GGA-PBEsol gives La3YO6 (Pm) a unit cell volume of 153.1 Å³, a number of formula units Z of 1 and a volume per atom of 15.31 Å³.

GGA-PBE gives MnS$_{2}$ (manganese sulfide) (Pa-3) a cell volume V of 168.2 Å³ and a number of formula units Z of 4.

MACE-MPA-0 (machine-learned potential) gives PbSnGe$_{2}$Se$_{4}$ (P4/mmm) a volume of the unit cell of 208.1 Å³ and a number of formula units Z of 1.

GGA-PBEsol gives MoW$_{2}$SiC$_{4}$ (P3m1) a volume of the unit cell of 95.66 Å³, a number of formula units Z of 1 and a volume per atom of 11.96 Å³.

GGA-PBE predicts that intermetallic Ta$_{2}$IrAl (Pmmm) has a volume of the unit cell of 65.42 Å³, a number of atoms in the cell of 4 and a volume per atom of 16.35 Å³.

HSE06 hybrid DFT predicts that HfTi2Al4 (I4/mmm) has a volume of the unit cell (14 atoms) of 237.3 Å³.

GGA-PBEsol gives ThOsH$_{6}$ (thorium osmium hydride) (R-3m) a unit cell volume (hexagonal axes, Z = 3) of 199.4 Å³.

GGA-PBE predicts that CoNiSi$_{2}$ (cobalt nickel silicide) (P2$_{1}$) has a unit cell volume (Z = 2) of 88.98 Å³.

r2SCAN meta-GGA predicts that CrAu8Ag2 (P-1) (remark: not the ground state) has a conventional cell volume (11 atoms) of 190.6 Å³.

r2SCAN meta-GGA predicts that Ga2Al2N3P (P3m1) has a unit-cell volume of 102.1 Å³ and a number of atoms in the cell of 8.

GGA-PBEsol predicts that spinel Ti$_{2}$ZnO$_{4}$ has a unit cell volume (56 atoms) of 596.7 Å³.

r2SCAN meta-GGA gives intermetallic MgTaRuIr (F-43m) a unit cell volume of 242.8 Å³ and a number of formula units Z of 4.

GGA-PBEsol predicts that TiRh$_{3}$B (titanium rhodium boride) (Pm-3m) has a conventional cell volume of 65.21 Å³ and a number of formula units Z of 1.

r2SCAN meta-GGA predicts that PrCo3O6 (#8) has a unit cell volume of 229.2 Å³, a number of atoms in the cell of 20 and a volume per atom of 11.46 Å³.

r2SCAN meta-GGA predicts that CsCaSbBr6 (P312) has a conventional cell volume (9 atoms) of 383.4 Å³ and a volume per atom of 42.61 Å³.

GGA-PBEsol gives MgW$_{5}$Se$_{8}$ (magnesium tungsten selenide) (F-43m) a unit-cell volume (Z = 4) of 1188 Å³.